Formula & Symmetry & Method & ΔHf [eV atom⁻¹] \\
\hline
orthorhombic NbMo3B4 & Amm2 & DFT-r2SCAN & -0.6 \\
tetragonal LaTiPt2Al & I-4m2 & DFT-r2SCAN & -1.1 \\
monoclinic KBiZnSe3 & P2_1/m & r²SCAN+rVV10 & -0.9 \\
tetragonal cobalt antimonate & P4_2/mnm & r²SCAN+U & -1.6 \\
orthorhombic lithium thiogallate & Pna2_1 & HSE06+D3 & -1.2 \\
cubic VCd3 & Pm-3m & LAK & 0.2 \\
trigonal CaInGeH & P3m1 & DFT-PBEsol & -0.3 \\
Al2B4N3P3 & C222 & PET-OMat-S (machine-learned potential) & -0.4 \\
BaBiO3 & Fm-3m & MACE-MPA-0 (machine-learned potential) & -2.0 \\
monoclinic Mg2VCl6 & C2/m & r²SCAN+U+rVV10 & -2.0 \\
rhombohedral Sc3As2 & R-3m & DFT (LDA) & -1.1 \\
triclinic Cs2Sb2SSe3 & P1 & DFT-r2SCAN & -0.8 \\